* thallium metaperiodate (TlIO4) [I41/a, no. 88]: r2SCAN calculated min. direct gap (incl. SOC) 2.46 eV
* HfP2S6 [R3, no. 146]: r2SCAN+rVV10 calculated min. direct gap (incl. SOC) 2.28 eV
* Tl2Sc2HfTe6 [C2/m]: r2SCAN+rVV10 calculated min. direct gap (incl. SOC) 0.93 eV
* ZnSnTeO6 [P-31c, no. 163]: r2SCAN calculated min. direct gap (incl. SOC) 1.36 eV
* Cs2Ag2ThSe4 [C2/m, no. 12]: r2SCAN+rVV10 calculated min. direct gap (incl. SOC) 1.51 eV
* Ba2MgBiSb [Cmc21, no. 36]: r2SCAN+rVV10 calculated min. direct gap (incl. SOC) 0.84 eV
* HgZr2I4 [C2/m]: r2SCAN+rVV10 calculated min. direct gap (incl. SOC) 0.47 eV
* AuCOCl [Cmcm, no. 63]: r2SCAN+rVV10 calculated min. direct gap (incl. SOC) 2.97 eV
* TlPbInCl6 [P312, no. 149]: r2SCAN+rVV10 calculated min. direct gap (incl. SOC) 3.37 eV